DFT-PBEsol gives the lanthanum rhodium germanide LaRhGe (space group #62) a net moment of 0.00 μB/formula unit.
r2SCAN+U predicts that V9O17 (space group P1) has a net moment of 11.00 μB/formula unit.